formula, space group, functional, result
WMn2Ni9, P4/mmm, r²SCAN, nearest-neighbour Mn–Ni distance 2.49 angstrom; Ni–Ni nearest-neighbor distance 2.52 angstrom; nearest-neighbour W–Ni distance 2.52 angstrom
Cs4RbCa3Br12, Im-3m, r2SCAN+rVV10, nearest-neighbour Ca–Br distance 2.73 angstrom; nearest-neighbour Rb–Br distance 3.08 angstrom; nearest-neighbour Cs–Br distance 4.11 angstrom
Am2O2Se, P-3m1, r²SCAN, nearest-neighbour Am–O distance 2.33 angstrom; nearest-neighbour Am–Se distance 3.03 angstrom
Li2BaSb2, I4/mmm, r2SCAN+rVV10, nearest-neighbour Li–Sb distance 2.82 angstrom; nearest-neighbour Ba–Sb distance 3.68 angstrom